tetragonal Rb2Na4Co2O5 (P42/mnm); r2SCAN+U (remark: without LO-TO splitting); ω_max(Γ): 673 cm^-1
NiSbO4 (I41md), on the lattice of NiPO4; hybrid DFT (HSE06); maximum local spin moment: 0.925 μ_B
monoclinic Sr2Bi2O5 (P21/m), antisite strontium on the bismuth sublattice (SrBi), Wyckoff 2e, x = 0.62, y = 0.25, z = 0.04; r2SCAN with HSE06 band edges (remark: further charges may be stable); ZPL energy for electron capture by the 0 charge state: 2.22 eV; relaxation energy for electron capture in charge state 0: 0.83 eV; average phonon energy ⟨ħω⟩ for electron trapping at a defect of charge 0: 35 meV; lower bound to the Huang-Rhys S factor for electron capture at a centre in charge state 0: 23.7; classical energy barrier to non-radiative electron capture by the defect in charge state 0: 0.58 eV; luminescence band maximum for radiative capture of an electron by the defect with charge 0: 1.39 eV
rhombohedral PdPtBi6 (R-3); r2SCAN+rVV10; reflectivity (450 nm): 69 %; reflectivity (550 nm): 72 %; reflectivity (633 nm): 76 %; reflectivity (650 nm): 76 %
tetragonal barium zirconate (I4/mcm), nickel replacing zirconium (NiZr); r2SCAN with HSE06 band edges (remark: further charges may be stable); (2+/0) charge transition level above the VBM: 0.84 eV; (2+/0) charge transition level below the CBM: 3.86 eV; (0/2-) charge transition level above the VBM: 1.68 eV; (0/2-) charge transition level below the CBM: 3.02 eV
tetragonal YScIr2 (P4/mmm); DFT (r2SCAN); avg. Bader vol. (Y): 13.5 Å^3; avg. Bader vol. (Sc): 9.6 Å^3; avg. Bader vol. (Ir): 24.9 Å^3
VSbO2 (C2/m); r2SCAN+U; CIE L*: 84; CIELAB a*: -1; CIELAB b*: 4; CIELAB chroma: 4
IrPdSi (F-43m); PET-OMAD-S (machine-learned potential); volume per atom: 14.7 Å³/atom
rhombohedral ordered Mg0.8Zn0.2O (R-3m), +0.8% equibiaxial strain in (0001); r2SCANh; calculated lowest direct band-gap energy E_dir: 5.094 eV
trigonal La2Pd4InSn (P-3m1); DFT (r2SCAN); La-5d N(E_F) per eV per La atom: 0.61; La-4f N(E_F) per eV per La atom: 0.068; Pd-4d N(E_F) per eV per Pd atom: 0.22; In-5s N(E_F) per eV per In atom: 0.045; In-5p N(E_F) per eV per In atom: 0.64; Sn-5s N(E_F) per eV per Sn atom: 0.026
TaMo3 (P4/mmm); DFT (r2SCAN); modulus of rigidity: 113 GPa; modulus of elasticity in tension: 297 GPa
PbS(100) covered by AlInAs2(001) [zincblende (100)]; r2SCAN+rVV10; separation work: 0.76 J/m²; minimum interfacial distance: 2.77 Å; interface dipole potential: 0.48 eV
orthorhombic perovskite BaTiO3(100) covered by CoSi(100); r2SCAN+rVV10 (remark: this method failed a lab check: work of separation); separation work: 1.49 J/m²
monoclinic CdFeF5 (C2/c); r2SCAN+U; volume per atom: 14.2 Å³/atom
orthorhombic CsYZnTe3 (Cmcm), temperature: 300 K; r2SCAN+rVV10; κ_L: 1.2 W/(m K); monoisotopic lattice thermal conductivity: 1.3 W/(m K); lattice contribution to the thermal conductivity with 100 nm grains: 1.0 W/(m K); lattice thermal diffusivity: 1.1 mm²/s; C_V: 1.14 MJ/(m³ K); heat-capacity-weighted anharmonic phonon linewidth as a percentage of frequency: 2.2
monoclinic Ta3Nb4W2 (C2/m); DFT (r2SCAN); Ta-5d N(E_F) per eV per Ta atom: 0.85; Nb-4d N(E_F) per eV per Nb atom: 1.02; W-5d N(E_F) per eV per W atom: 0.67
indium replacing silicon at the interface between Ti5Si3(0001) and Si(111), sheet concentration of 1.95×10¹⁴ atoms/cm²; hybrid DFT (HSE06) (remark: another sort of site lies lower; an idealized interface; the same calculation in r2SCAN failed its lab check); n-type SBH: 0.68 eV; hole barrier height: 0.48 eV
tetragonal RaGa2Po4 (I422); r2SCAN+rVV10; energy above hull (E_hull): 6 meV atom⁻¹; atomization energy per atom: 3.17 eV/atom; crystal density: 7.37 g/cm3; formation energy per atom including spin-orbit coupling: -0.583 eV/atom
Sr3Si2As4 (C2/c), electrons; r2SCAN + spin-orbit coupling; maximum PF/τ at 300 K: 9.0 ×10¹⁰ W/(m K² s); maximum PF/τ at 600 K: 25 ×10¹⁰ W/(m K² s); maximum PF/τ at 900 K: 39 ×10¹⁰ W/(m K² s)
orthorhombic Sc6Ni5 (Immm); DFT (r2SCAN); crystal density: 5.08 g/cm3; energy above the convex hull of competing phases: 31 meV atom⁻¹; atomization energy per atom: 4.71 eV/atom; DOS(E_F): 0.67 per eV per atom
Fe3Al(100) covered by ZrS(001); r2SCAN+rVV10; separation work: 1.93 J/m²; minimum interfacial distance: 2.23 Å; work function of ZrS minus that of Fe3Al: -0.71 eV
TiO1.938Se0.062 (Pbca), random alloy; DFT (r2SCAN); formation energy from the elements: -3.20 eV/atom
monoclinic gallium oxide, hafnium-sulfur pair (HfGa–SO); hybrid DFT (HSE06) (remark: shallow levels aren't counted); lowest stable charge state: 1 e
kesterite-type CZTSe; DFT (r2SCAN); 298 K rms displacement ⟨u_c²⟩^(1/2) of selenium atoms: 0.101 Å; root-mean-square displacement of selenium perpendicular to the c axis at 298 K: 0.101 Å
IrZn7 (Fm-3m); DFT (r2SCAN); absorption cross section per unit volume of a small sphere in water from 400 to 700 nm: 14 μm²/μm³; absorption cross section per unit volume of a small sphere in water from 700 to 1350 nm: 4.8 μm²/μm³
orthorhombic Rb2Cu2HfTe4 (C222), bismuth replacing tellurium (BiTe), on 1 of 16 sublattice sites; DFT-PBEsol; calculated largest gap near E_F: 0.749 eV; calculated occupied-unoccupied gap: 0.000 eV
wurtzite magnesium telluride; MS0; effective mass of electrons: 0.20 mₑ
orthorhombic LaScPt2 (Amm2); hybrid DFT (HSE06); polycrystalline transverse sound velocity: 1.728 km/s; Debye temperature derived from elastic moduli: 206.6 K
orthorhombic ordered KAs0.5P0.5 (P212121), temperature: 600, bands: hse06, carriers: electrons, doping: 19; r2SCAN's bands fitted to HSE06's (with spin-orbit coupling); input bandgap (HSE06+SOC): 1.54 eV
a-Ge8Sb29Se53Te10; r2SCAN+rVV10 (remark: a learned potential made the glass; this method failed its lab check; its conductivities tend to be low); diffuson thermal conductivity (Allen-Feldman) at 300 K: 0.155 W/(m K); thermal diffusivity a (T = 300 K): 0.122 mm²/s
K2NbBr2I4 (I4/mmm); DFT (r2SCAN); volume per atom: 38.2 Å³/atom
rhombohedral BaSrNF (R3m); DFT (r2SCAN); 11 component of the elastic stiffness tensor in Voigt notation: 104 GPa; 12 component of the elastic stiffness tensor in Voigt notation: 39.3 GPa; 13 component of the elastic stiffness tensor in Voigt notation: 18.6 GPa; 33 component of the elastic stiffness tensor in Voigt notation: 98.5 GPa; 44 component of the elastic stiffness tensor in Voigt notation: 7.5 GPa; 14 component of the elastic stiffness tensor in Voigt notation: -2.5 GPa